Compound & Symmetry & Case & Method & Remark & Result \\
\hline
VFeRh₄Zn₂ & P4/mmm, no. 123 & - & DFT (r2SCAN) & - & local magnetic moment on V 0.16 μ_B; local magnetic moment on Fe 3.46 μ_B; local magnetic moment on Rh 0.40 μ_B \\
CdAlSbSe & R3m, no. 160 & - & r²SCAN and r²SCAN+rVV10 & - & maximum Pockels coefficient r_max 4.85 pm/V; maximum electro-optic figure of merit n³r 113 pm/V; largest n³r divided by the dielectric constant along the field 10.5 pm/V \\
cubic Ta(110) on an orthorhombic AgCu₂PS₄(110) substrate & - & - & r²SCAN+rVV10 with HSE06 band edges & this method failed a lab check: a barrier's change between two metals on one substrate & n-type SBH 1.81 eV; p-type SBH 0.69 eV \\
Ac₂O₂Te & I4/mmm, no. 139 & - & hybrid DFT (HSE06) & - & calculated smallest direct band-gap energy E_g,dir 3.07 eV \\
Mg₃Pt₄In & I4/mmm, no. 139 & - & DFT (r2SCAN) & - & bulk modulus K 146 GPa \\
Fe₄Rh₅In & P4/mmm, no. 123 & - & DFT (r2SCAN) & - & elastic constant C11 296 GPa; elastic constant C12 153 GPa; elastic constant C13 160 GPa; elastic constant C33 257 GPa; elastic constant C44 106 GPa; elastic constant C66 107 GPa \\
Li3La2PaSe6 & C2/m & - & r²SCAN+rVV10 & - & shortest Li–Se distance 2.79 Å; shortest Pa–Se distance 2.89 Å; shortest La–Se distance 3.00 Å \\
Hf₃Zn₅ & Cmcm, no. 63 & - & DFT (r2SCAN) & - & E_f -0.24 eV/atom \\
NaCrS₂ & P3̄m1, no. 164 & - & RPA@r²SCAN & - & E_f -1.28 eV/atom \\
NaGe₃P₃ & Pmc2₁, no. 26 & calculated at 600 K & DFT (r2SCAN) & - & lattice contribution to the thermal conductivity along a within one grain of size 100 nm 3.5 W/mK; intragranular κ_lat along the b axis (grain size 100 nm) 0.37 W/mK; intragrain lattice thermal conductivity along c for a grain size of 100 nm 0.78 W/mK \\
Y4Mg3Cu & P4/mmm & - & DFT (r2SCAN) & - & E_f -0.12 eV/atom \\
I4/mmm Ca4Sb2O(001) on P4mm BaTiO3(100) & - & - & r²SCAN+rVV10 with HSE06 band edges & - & valence-band edge of Ca₄Sb₂O above that of BaTiO₃ 3.69 eV; conduction-band edge of Ca₄Sb₂O above that of BaTiO₃ 1.77 eV \\